Calculated properties

Compound, Symmetry, System, Functional, Remark, Result
CsLuW2O8, "P2/c, monoclinic", at a temperature of 300 K, r²SCAN, -, "median phonon group velocity (heat-carrying modes, κ_max direction) 1.5 km s⁻¹; median relaxation time of heat-carrying phonons along the highest-κ direction 3.7 ps"
MgBeS2, P41212, -, r²SCAN, -, r2SCAN electronic dielectric constant 4.23
Cs3MnO4, "Imm2, orthorhombic", -, r²SCAN+U, -, principal EFG component Vzz at the Mn site 0.58 ×10²¹ V/m²; η of the EFG at Mn 0.35; modulus of the manganese nuclear quadrupole coupling e²Qq/h 4.62 MHz; highest nuclear quadrupole resonance frequency of manganese 1.35 MHz
HgCd7Te8, "F-43m, cubic", -, r²SCAN+rVV10 and r²SCAN, signs depend on the cell's orientation, piezo coefficient d14 -4.7 pC/N
Ba5Sn3, I4/mcm, -, r²SCAN, "metallic, and in good metals electrons carry most of the heat", K/G 1.55; vl 2.93 km s⁻¹; vt 1.73 km s⁻¹; Debye sound velocity vD 1.92 km s⁻¹; Debye temperature 161 K; lower limit of lattice thermal conductivity 0.28 W/m·K
Si2(CN2)N2, Aea2, interstitial Fe, HSE06, -, charge-state transition level (1+/2+) referenced to the VBM 2.23 eV; charge-state transition level (1+/2+) under the CBM 3.56 eV; charge-state transition level (0/1+) referenced to the VBM 3.39 eV; charge-state transition level (0/1+) under the CBM 2.40 eV; charge-state transition level (1−/0) referenced to the VBM 3.82 eV; charge-state transition level (1−/0) under the CBM 1.97 eV
CsZn2CrI8, "R-3, rhombohedral", -, r²SCAN+U+rVV10, -, 5p orbital population per I atom (occupied states) 5.5; normalized first moment of the occupied I 5p projected density of states about the VBM -1.83 eV
Ba3RuO6, "R-3, rhombohedral", -, r²SCAN, -, volume per atom 18 Å³ per atom
Sc3Ru2RhGa3, "P-62m, hexagonal", -, r²SCAN, -, wavelength of the reflectance dip 510 nm; minimum reflectance of the dip 47 %
CaHfTaIr2, I-4m2, -, r²SCAN, -, Ca 3d partial density of states at the Fermi level per eV per Ca atom 0.31; Hf 5d partial density of states at the Fermi level per eV per Hf atom 0.63; Ta 5d partial density of states at the Fermi level per eV per Ta atom 0.91; Ir 5d partial density of states at the Fermi level per eV per Ir atom 0.20
cadmium monosulfide, "R3m, rhombohedral", n-type carriers, r²SCAN + SOC, -, thermoelectric power at 300 K and a carrier density of 1e+18 cm⁻³ -262 μV K⁻¹; thermoelectric power at 300 K and a carrier density of 1e+19 cm⁻³ -100 μV K⁻¹; thermoelectric power at 300 K and a carrier density of 1e+20 cm⁻³ -27 μV K⁻¹
LaMgB3O7, "Cmme, orthorhombic", -, r²SCAN, -, vibrational contribution to the free energy at 50 K 107 meV/atom; vibrational contribution to the free energy at 100 K 106 meV/atom; vibrational contribution to the free energy at 200 K 102 meV/atom; vibrational contribution to the free energy at 298 K 92 meV/atom; vibrational contribution to the free energy at 600 K 36 meV/atom; vibrational contribution to the free energy at 1000 K -87 meV/atom